We ran GGA-PBEsol on orthorhombic AlN4Sc2Y (Cmme, orthorhombic) and found that its unit cell volume (Z = 4) is 366.9 Å³.